We ran r2SCAN on CoFe5Ni4(110) (space group P4/mmm, no. 123) (slab thickness = 5.2 Å) and found that its surface formation energy is 2.54 J/m2. We ran r2SCAN on Al5FeHf2Ir3Os6Ta2Zr(201) (space group P1, no. 1) (non-spin-polarized) (remark: may be polar) and found that its surface formation energy is 3.08 J/m2. We ran r²SCAN+rVV10 on Ca3NOPm3Tl2(10-11) (space group R3m, no. 160) and found that its surface formation energy is 1.25 J/m2. When Ga4InSb5(100) (space group Cmc21, no. 36) is calculated with r2SCAN, the surface formation energy is 0.45 J/m2. We ran PET-OMAD-S (machine-learned potential) on the (100) surface of Ag2Cu3 (space group P4/mmm) (9.7 Å film) and found that its surface formation energy is 1.49 J/m2. When NdP2Ru2(101) (space group I4/mmm, no. 139) (top layer P, then Ru) is calculated with r2SCAN, the surface formation energy is 1.65 J/m2. When the (101) surface of Sr2Ta5O9 (space group P4/mmm) is calculated with r2SCAN, the surface formation energy is 1.67 J/m2. We ran r2SCAN on CuF4K2(001) (space group Cmce, no. 64) (top layer F, then K2CuF2) and found that its surface formation energy is 0.31 J/m2. We ran r2SCAN on the (101) surface of HfTaSn (space group I4/mmm) (ending in half a plane of Ta over Sn) and found that its surface formation energy is 2.19 J/m2. When Be5Ti4Zr(101) (space group P4/mmm, no. 123) is calculated with r2SCAN, the surface formation energy is 2.63 J/m2. We ran r2SCAN on HoPtSb(100) (space group F-43m, no. 216) and found that its surface formation energy is 1.25 J/m2. When the (11-22) surface of Ni5AlGe3 (space group P63/mcm) (no spin) is calculated with r2SCAN, the surface formation energy is 0.99 J/m2.